According to DFT (r2SCAN), Hf4RhCu (P4/mmm) has an orbital-resolved DOS at E_F for Hf 5d (eV⁻¹ per Hf atom) of 0.49, an orbital-resolved DOS at E_F for Rh 4d (eV⁻¹ per Rh atom) of 0.59 and an orbital-resolved DOS at E_F for Cu 3d (eV⁻¹ per Cu atom) of 0.083.
According to DFT (r2SCAN), the Sc-Co-Al compound Sc3Co8Al (R3m) has an orbital-resolved DOS at E_F for Sc 3d (eV⁻¹ per Sc atom) of 0.46, an orbital-resolved DOS at E_F for Co 3d (eV⁻¹ per Co atom) of 1.20 and an orbital-resolved DOS at E_F for Al 3p (eV⁻¹ per Al atom) of 0.52.
At the DFT (r2SCAN) level, the Ca-Mg-Al compound Ca4Mg3Al (P4/mmm) shows an orbital-resolved DOS at E_F for Ca 3d (eV⁻¹ per Ca atom) of 0.65 and an orbital-resolved DOS at E_F for Al 3p (eV⁻¹ per Al atom) of 0.57.
According to DFT (r2SCAN), the Ca-Au-Al compound Ca5Au12Al2 (C2/m) has an orbital-resolved DOS at E_F for Ca 3d (eV⁻¹ per Ca atom) of 0.33, an orbital-resolved DOS at E_F for Au 5d (eV⁻¹ per Au atom) of 0.066 and an orbital-resolved DOS at E_F for Al 3p (eV⁻¹ per Al atom) of 0.41.
According to DFT (r2SCAN), NdPd2Ge2 (I4/mmm) has an orbital-resolved DOS at E_F for Nd 5d (eV⁻¹ per Nd atom) of 0.71, an orbital-resolved DOS at E_F for Pd 4d (eV⁻¹ per Pd atom) of 0.35, an orbital-resolved DOS at E_F for Ge 4s (eV⁻¹ per Ge atom) of 0.050 and an orbital-resolved DOS at E_F for Ge 4p (eV⁻¹ per Ge atom) of 0.36.
At the DFT (r2SCAN) level, ScPt5 (P-62m) shows an orbital-resolved DOS at E_F for Sc 3d (eV⁻¹ per Sc atom) of 0.17 and an orbital-resolved DOS at E_F for Pt 5d (eV⁻¹ per Pt atom) of 0.93.
According to DFT (r2SCAN), the Sr-In-Ga compound Sr2In5Ga3 (P-4m2) has an orbital-resolved DOS at E_F for Sr 4d (eV⁻¹ per Sr atom) of 0.14, an orbital-resolved DOS at E_F for In 5s (eV⁻¹ per In atom) of 0.054, an orbital-resolved DOS at E_F for In 5p (eV⁻¹ per In atom) of 0.17, an orbital-resolved DOS at E_F for Ga 4s (eV⁻¹ per Ga atom) of 0.033 and an orbital-resolved DOS at E_F for Ga 4p (eV⁻¹ per Ga atom) of 0.17.
According to DFT (r2SCAN), Fe6IrSi (P4/mmm) has an orbital-resolved DOS at E_F for Fe 3d (eV⁻¹ per Fe atom) of 0.80, an orbital-resolved DOS at E_F for Ir 5d (eV⁻¹ per Ir atom) of 0.38 and an orbital-resolved DOS at E_F for Si 3p (eV⁻¹ per Si atom) of 0.25.